DFT results

scheelite-type barium tungstate (BaWO4), temperature: 300 | self-consistent phonons (a learned potential corrected by r2SCAN, on DFT's structure as the potential relaxed it when warm) | vibrational entropy at 300 K by SCPH in a potential corrected to r2SCAN 151.8 J/(mol K) | temperature from which it is stable by SCPH in a potential corrected to r2SCAN 0.0 K [experiment: standard entropy 152 J/(mol K) (tetragonal)]
B1 silver bromide (AgBr), temperature: 300 | self-consistent phonons (a learned potential corrected by r2SCAN+rVV10, on DFT's structure as the potential relaxed it when warm) | vibrational entropy at 300 K by SCPH in a potential corrected to r2SCAN 102.4 J/(mol K) | temperature from which it is stable by SCPH in a potential corrected to r2SCAN 0.0 K [experiment: standard entropy 107.1 J/(mol K) (298.15 K)]
orthorhombic BaSnS₃ in No. 62, temperature: 300 | self-consistent phonons (a learned potential corrected by r2SCAN+rVV10, on DFT's structure as the potential relaxed it when warm) | vibrational entropy at 300 K by SCPH in a potential corrected to r2SCAN 165.0 J/(mol K) | temperature from which it is stable by SCPH in a potential corrected to r2SCAN 0.0 K
orthorhombic Al₂SnSb₂ in No. 62, temperature: 300 | self-consistent phonons (a learned potential corrected by r2SCAN+rVV10, on DFT's structure as the potential relaxed it when warm) | vibrational entropy at 300 K by SCPH in a potential corrected to r2SCAN 173.5 J/(mol K) | temperature from which it is stable by SCPH in a potential corrected to r2SCAN 0.0 K
rhombohedral scandium(III) telluride (Sc2Te3) in No. 167, temperature: 300 | self-consistent phonons (a learned potential corrected by r2SCAN, on DFT's structure as the potential relaxed it when warm) | vibrational entropy at 300 K by SCPH in a potential corrected to r2SCAN 201.5 J/(mol K) | temperature from which it is stable by SCPH in a potential corrected to r2SCAN 0.0 K